Computed values

Formula & Symmetry & Method & Remark & Result \\
\hline
Nb3Mn2FeB3 & Cmcm & r2SCAN & - & unit cell volume 436.7 Å³; number of formula units Z 4 \\
HfZrO4 & Cmmm & PBEsol & - & unit cell volume 150.1 Å³; number of atoms in the cell 12 \\
Ba2Pt4AuGa3 & P-4m2 & r2SCAN & - & unit cell volume 213.4 Å³; number of formula units Z 1 \\
Sr4Mg2BiAsSb2 & Pm & PBEsol & - & unit cell volume (10 atoms) 319.3 Å³ \\
W3Mo5 & Cmm2 & EAM (force field) & - & unit cell volume 252.1 Å³; number of formula units Z 2 \\
TaNbCu3Ti3 & P4mm & HSE06 & - & unit cell volume (Z = 1) 123.5 Å³ \\
Ca6SSe5 & C2/m & r2SCAN & - & unit cell volume 614.8 Å³; number of atoms in the cell 24 \\
defect chalcopyrite ZnGa2S4 & - & AM05 & - & unit cell volume (14 atoms) 291.2 Å³; volume per atom 20.80 Å³ \\
TiNbAl6 & C2/m & PET-OMat-S (machine-learned potential) & - & unit cell volume 255.2 Å³; number of atoms in the cell 16 \\
TiSi2-type RuAl2 & - & HSE06 & - & unit cell volume (24 atoms) 327.0 Å³ \\
Ba2LiAuAs2 & P-6m2 & PBEsol & - & unit cell volume (6 atoms) 158.1 Å³ \\
Ba3OTe & Pm-3m & r2SCAN+rVV10 & - & unit cell volume 152.0 Å³; number of atoms in the cell 5 \\
Li2AuSn & F-43m & r2SCAN & - & unit cell volume (Z = 4) 271.8 Å³ \\
Ga2BrCl & Amm2 & r2SCAN+D3(BJ) & doubtful: it relaxed to a cell whose proportions differ from the given one's by over 8% & unit cell volume 219.3 Å³; number of formula units Z 2; volume per atom 27.42 Å³ \\
B2 YZn & - & r2SCAN & - & unit cell volume 45.36 Å³; number of formula units Z 1 \\
BaSr2Ca3Mg6 & C2/m & TM & - & unit cell volume (24 atoms) 804.8 Å³ \\
Mg2Cd4Y3Ag3 & Imm2 & r2SCAN & - & unit cell volume (24 atoms) 518.1 Å³; volume per atom 21.59 Å³ \\
Li2InO & P-3m1 & r2SCAN & - & unit cell volume 206.6 Å³; number of atoms in the cell 16 \\
Ni2P2O7 & C2/c & r2SCAN+U & - & unit cell volume 483.6 Å³; number of formula units Z 4 \\
CuPt-ordered Ga2PAs & - & r2SCAN+rVV10 & - & unit cell volume (hexagonal axes) 255.3 Å³; number of formula units Z 3; volume per atom 21.27 Å³ \\
K2HgTe2 & Ibam & r2SCAN+rVV10 & - & unit cell volume 751.6 Å³; number of atoms in the cell 20 \\
RhPtAl2 & Pmmm & r2SCAN+SOC & - & unit cell volume 55.16 Å³; number of atoms in the cell 4; volume per atom 13.79 Å³ \\
Sr2AuAs & R3m & LDA & - & unit cell volume (hexagonal axes) 364.6 Å³; number of atoms in the cell 12 \\
RbCl2 & I4/mmm & optB88-vdW & - & unit cell volume (12 atoms) 401.1 Å³ \\
Li2CaOSe & P4/mmm & SevenNet-l3i5 (machine-learned potential) & - & unit cell volume 79.07 Å³; number of atoms in the cell 5; volume per atom 15.81 Å³ \\
InAlAs2 & P3m1 & PET-OMat-S (machine-learned potential) & - & unit cell volume (8 atoms) 211.7 Å³ \\
K2Sr(O2)2 & P-6m2 & r2SCAN & - & unit cell volume (Z = 1) 130.1 Å³; volume per atom 18.58 Å³ \\
SnGe2Si2 & R3m & GFN1-xTB (tight binding) & - & unit cell volume (hexagonal axes) 746.7 Å³; number of atoms in the cell 30; volume per atom 24.89 Å³ \\
AcMgAgAs2 & P3m1 & r2SCAN & - & unit cell volume (Z = 1) 126.5 Å³; volume per atom 25.31 Å³ \\
NaTlSe2S & Cm & HSEsol & - & unit cell volume (10 atoms) 272.3 Å³ \\
Y4Rh3 & I-43d & revTPSS & - & unit cell volume (Z = 4) 617.7 Å³; volume per atom 22.06 Å³ \\
Ta3NbRu5Co & Cm & PBEsol & - & unit cell volume (Z = 2) 295.6 Å³ \\